barium copper oxide (Ba4CuO4) [Cmcm] by DFT (r2SCAN) → density 6.16 g/cm³, energy above competing phases 47 meV/atom, cohesive energy 5.01 eV/atom, states at Fermi level 0.04 per eV per atom